Crystal  Symmetry  Functional  Result
Ti7Pd9Sb9  C2  PBEsol  spin polarisation of the current, negative for the minority spin 0.00 %
Ca3SnBr3  Pm-3m  r2SCAN  spin polarisation of the current, negative for the minority spin -16 %; lowest plasma frequency of any direction 2.29 eV; highest plasma frequency of any direction 2.29 eV; resistivity times mean free path 33.9 10⁻¹⁶ Ω m²; resistivity times mean free path, along the best axis 33.9 10⁻¹⁶ Ω m²; resistivity times mean free path, along the worst axis 33.9 10⁻¹⁶ Ω m²
NbPd2Te3  P2_1/m  r2SCAN+rVV10  spin polarisation of the current, negative for the minority spin 0.00 %; root-mean-square Fermi velocity 3.11 10⁵ m/s; lowest plasma frequency of any direction 1.12 eV; resistivity times mean free path 33.8 10⁻¹⁶ Ω m²; resistivity times mean free path, along the best axis 18.1 10⁻¹⁶ Ω m²; resistivity times mean free path, along the worst axis 116.2 10⁻¹⁶ Ω m²
NiIrB  Fdd2  r2SCAN  spin polarisation of the current, negative for the minority spin 18 %; lowest plasma frequency of any direction 2.56 eV; highest plasma frequency of any direction 3.03 eV; resistivity times mean free path 17.3 10⁻¹⁶ Ω m²; resistivity times mean free path, along the best axis 15.2 10⁻¹⁶ Ω m²; resistivity times mean free path, along the worst axis 22.9 10⁻¹⁶ Ω m²
YSe2S  Cmcm  r2SCAN+rVV10  spin polarisation of the current, negative for the minority spin 0.00 %; root-mean-square Fermi velocity 16.98 10⁵ m/s; lowest plasma frequency of any direction 0.31 eV; resistivity times mean free path 16.5 10⁻¹⁶ Ω m²; resistivity times mean free path, along the best axis 11.0 10⁻¹⁶ Ω m²; plasma frequency along a 8.69 eV
Ti2CN  R-3m  r2SCAN  spin polarisation of the current, negative for the minority spin 0.00 %; lowest plasma frequency of any direction 6.10 eV; highest plasma frequency of any direction 6.25 eV; resistivity times mean free path 8.8 10⁻¹⁶ Ω m²; resistivity times mean free path, along the best axis 8.7 10⁻¹⁶ Ω m²; resistivity times mean free path, along the worst axis 8.9 10⁻¹⁶ Ω m²
BaCd  Pm-3m  r2SCAN+rVV10  spin polarisation of the current, negative for the minority spin 0.00 %; root-mean-square Fermi velocity 6.75 10⁵ m/s; lowest plasma frequency of any direction 4.70 eV; resistivity times mean free path 15.3 10⁻¹⁶ Ω m²; resistivity times mean free path, along the best axis 15.3 10⁻¹⁶ Ω m²; resistivity times mean free path, along the worst axis 15.3 10⁻¹⁶ Ω m²
Li3Ni4Cu  Pmna  r2SCAN  spin polarisation of the current, negative for the minority spin 28 %; lowest plasma frequency of any direction 3.09 eV; highest plasma frequency of any direction 4.23 eV; resistivity times mean free path 13.1 10⁻¹⁶ Ω m²; resistivity times mean free path, along the best axis 10.5 10⁻¹⁶ Ω m²; resistivity times mean free path, along the worst axis 16.4 10⁻¹⁶ Ω m²
nickel disilicide  Fm-3m  r2SCAN  spin polarisation of the current, negative for the minority spin 0.00 %; lowest plasma frequency of any direction 5.46 eV; highest plasma frequency of any direction 5.46 eV; resistivity times mean free path 13.6 10⁻¹⁶ Ω m²; resistivity times mean free path, along the best axis 13.6 10⁻¹⁶ Ω m²; resistivity times mean free path, along the worst axis 13.6 10⁻¹⁶ Ω m²